- TiTa2Te4Se2 (space group P3m1, #156): r²SCAN+rVV10 states at the Fermi level 0.55 per eV per atom
- Pnma Sb2Se3(100) on top of I-42d CaGeN2(001): r²SCAN+rVV10 with HSE06 band edges valence offset (film less substrate) 0.526 eV, conduction offset (film less substrate) -2.14 eV
- Mn4ZnInC2 (space group P-6m2, #187): r²SCAN mean Bader basin volume (Mn) 10.4 Å³, mean Bader basin volume (Zn) 16.5 Å³, mean Bader basin volume (In) 19.8 Å³, mean Bader basin volume (C) 9.8 Å³
- YAgTe2 (space group Amm2, #38): r²SCAN+rVV10 states at the Fermi level 0.18 per eV per atom